When triclinic C<sub>8</sub>H<sub>15</sub>ClN<sub>4</sub>O<sub>3</sub> (P-1) is calculated with hybrid DFT (HSE06), the theoretical E<sub>g</sub>^dir is 3.35 eV and the theoretical E<sub>gap</sub> with SO coupling is 3.27 eV.

We ran hybrid DFT (HSE06) on monoclinic GaMgAgTe<sub>3</sub> (Cm) and found that its theoretical E<sub>g</sub>^dir is 1.08 eV, its theoretical E<sub>gap</sub> with SO coupling is 0.97 eV and its theoretical lowest direct energy gap with spin–orbit effects is 0.97 eV.

When triclinic NiAsO<sub>2</sub> (P1) is calculated with hybrid DFT (HSE06), the theoretical E<sub>g</sub>^dir is 2.17 eV.

We ran r2SCAN+rVV10 on monoclinic SnPtS<sub>4</sub> (C2/m) and found that its theoretical E<sub>g</sub>^dir is 1.78 eV and its theoretical E<sub>gap</sub> with SO coupling is 1.43 eV.